compound, symmetry, functional, F_vib(50 K) [meV atom⁻¹], F_vib(100 K) [meV atom⁻¹], F_vib(200 K) [meV atom⁻¹], F_vib(298 K) [meV atom⁻¹], F_vib(600 K) [meV atom⁻¹], F_vib(1000 K) [meV atom⁻¹]
MgZnSe₂, P3m1, r2SCAN+rVV10, 32, 27, 7, -24, -160, -401
ZrNi₄Zn, F-43m, r2SCAN, 34, 31, 15, -12, -138, -364
weberite-type Gd₃NbO₇, C222₁, r2SCAN, 58, 56, 45, 25, -72, -257
DyFeO₃ orthoferrite, -, r2SCAN+U, 61, 60, 50, 33, -57, -232
TiAsTe, Immm, r2SCAN, 32, 29, 12, -16, -145, -375
fergusonite YNbO4, C2/c, r2SCAN, 68, 67, 59, 43, -41, -208
Sc₂OSe₂, C2/m, r2SCAN, 42, 39, 24, -1, -118, -331
YB₆, Pm-3m, r2SCAN, 113, 111, 103, 91, 27, -106
Ba2MgS3, Pnma, r2SCAN+rVV10, 32, 28, 9, -21, -155, -392
Mg3(AsO4)2, P21/c, r2SCAN, 79, 78, 70, 56, -20, -175
Pb₃(PO₄)₂, C2/c, r2SCAN, 73, 69, 53, 30, -74, -265
V₂P₄S₁₃, P-1, r2SCAN+rVV10, 51, 49, 35, 13, -94, -293
Na₃Mg(CO₃)(PO₄), P2₁/m, r2SCAN, 86, 85, 76, 60, -22, -182
Co₂Ge, Pnma, r2SCAN, 36, 34, 19, -7, -127, -345
hexagonal WSi₂, P6₂22, r2SCAN, 51, 50, 40, 22, -74, -259
Zr(NH₃)F₄, P-1, r2SCAN+rVV10, 151, 150, 142, 129, 57, -83
CuMg₂AlSe₄, I-42m, r2SCAN, 34, 30, 11, -18, -150, -385
URuGa, P-62m, r2SCAN, 21, 15, -11, -49, -209, -480
monoclinic K₃NaCr₂O₈, -, r2SCAN, 63, 60, 45, 21, -87, -284
InSe₃, P1, r2SCAN+rVV10, 23, 15, -12, -51, -213, -488
CsRbVS₃, C2/m, r2SCAN+rVV10, 32, 26, 2, -33, -180, -435
Y2Si3O3N4, P-421m, r2SCAN, 92, 91, 85, 72, 4, -138
KLa₂NbO₆, C2/m, r2SCAN, 56, 54, 42, 22, -77, -265
BaMo(BO3)2, P-1, r2SCAN+U, 93, 91, 81, 65, -15, -172